[DFT (r2SCAN)] Ti2VIr3 intermetallic in Pmmm: unit-cell volume (12 atoms) = 174.1 Å³
[DFT (r2SCAN)] CaCr2Se4 (calcium chromium selenide) in Fd-3m: unit-cell volume (56 atoms) = 1362 Å³